DFT results

r2SCAN with HSE06 band edges run on Dy2ZnS4 (space group Pnma), Zn-on-Dy antisite defect, Wyckoff site 4a, x = 0, y = 0, z = 0 finished: number of unpaired electrons outside 4f shells in charge state +3 = 0.00, number of unpaired electrons outside 4f shells in charge state 0 = 1, number of unpaired electrons outside 4f shells in charge state -1 = 0.00
r2SCAN with HSE06 band edges run on Dy3AgGeS7 (space group P6_3), Dy-site vacancy (remark: further charges may be stable) finished: number of unpaired electrons outside 4f shells in charge state +3 = 0.00, number of unpaired electrons outside 4f shells in charge state +1 = 0.00, number of unpaired electrons outside 4f shells in charge state -1 = 0.00, number of unpaired electrons outside 4f shells in charge state -2 = 1, number of unpaired electrons outside 4f shells in charge state -3 = 0.00